AsIn₄NP₂ in Pm
functional: DFT-HSE06
unit-cell volume: 186.7 Å³
number of formula units Z: 1

w-BN in P63mc
functional: PET-OMat-S (machine-learned potential)
unit cell volume (Z = 2): 23.85 Å³

Rh3Ir4Pt2 in C2/m
functional: DFT-r2SCAN
cell volume: 257.0 Å³
number of atoms in the cell: 18
volume per atom: 14.28 Å³

K3Cu4F12 in P4/mmm
functional: DFT-r2SCAN
unit cell volume: 246.2 Å³
number of atoms in the cell: 19

NbBeB in P63/mmc
functional: DFT-r2SCAN
cell volume V (Z = 2): 60.36 Å³

InBAs2 in R3m
functional: DFT-PBE
cell volume (hexagonal axes, Z = 3): 257.8 Å³

CFe₂NdSi in Cmcm
functional: DFT-r2SCAN
conventional cell volume (20 atoms): 289.2 Å³
volume per atom: 14.46 Å³

AlIn₂N₃ (aluminum indium nitride) in P3m1
functional: PBE+D3(BJ)
volume of the conventional unit cell: 154.5 Å³
number of formula units Z: 2

CsNbSeS2 in P-1
functional: r2SCAN+rVV10
cell volume (10 atoms): 298.4 Å³

NiAs-type vanadium monotelluride
functional: r2SCAN+rVV10
unit cell volume: 90.20 Å³
number of formula units Z: 2

Ba2AsI in R3m
functional: MACE-MPA-0 (machine-learned potential)
cell volume V (hexagonal axes, Z = 3): 512.5 Å³

Zn-Ga-Al compound Zn₆Ga₁₂Al in R-3
functional: DFT-r2SCAN
volume of the unit cell (hexagonal axes): 1004 Å³
number of atoms in the cell: 57

CaMgSi₃ (calcium magnesium silicide) in Pmn2₁
functional: DFT-r2SCAN
unit cell volume: 225.6 Å³
number of atoms in the cell: 10

AgCuGe2 in P-3m1
functional: WC
cell volume (Z = 1): 68.68 Å³

Ba-Ag-Zn compound BaAg₂Zn₂ in P-1
functional: DFT-r2SCAN
cell volume V (10 atoms): 241.3 Å³
volume per atom: 24.13 Å³

ZrNbO₄ (zirconium niobium oxide) in P2₁/m
functional: SevenNet-l3i5 (machine-learned potential)
volume of the unit cell: 137.1 Å³
number of formula units Z: 2
volume per atom: 11.43 Å³

SnPbS₂ (tin lead sulfide) in R-3m
functional: SCAN0
conventional cell volume (hexagonal axes, 12 atoms): 304.9 Å³

Li2Be2CS in P4mm
functional: DFT (LDA)
cell volume: 59.24 Å³
number of atoms in the cell: 6
volume per atom: 9.873 Å³

titania in P3₂21
functional: MACE-MPA-0 (machine-learned potential)
conventional cell volume: 177.4 Å³
number of formula units Z: 3
volume per atom: 19.71 Å³

antimony sulfochloride in C2/m
functional: r2SCAN+D3(BJ)
unit cell volume: 306.4 Å³
number of formula units Z: 4

SrNiSi (strontium nickel silicide) in P4/nmm
functional: DFT-r2SCAN
unit cell volume (Z = 2): 141.2 Å³

LaGe3 in P63/mmc
functional: PET-OMat-S (machine-learned potential)
unit cell volume: 179.0 Å³
number of formula units Z: 2

HfSnSe₄ (hafnium tin selenide) in P2/m
functional: PBE+D3(BJ)
unit cell volume (6 atoms): 150.9 Å³

CSeZr₂ MAX phase in P6₃/mmc
functional: DFT (LDA)
unit cell volume: 125.2 Å³
number of formula units Z: 2